DFT results

Compound  Space group  Functional  Remark  Energy relative to the Fddd structure [meV/atom]
NbSn₂  #139  AM05  doubtful: it includes the strain energy of another functional's geometry  26.40